Computed values

[DFT (PBEsol)] Ag2Cu4Pt (I4/mmm): cell volume = 207.6 Å³, number of atoms in the cell = 14
[DFT (PBEsol)] Hg3Rb2S8Sn2 (P-1): cell volume (15 atoms) = 420.7 Å³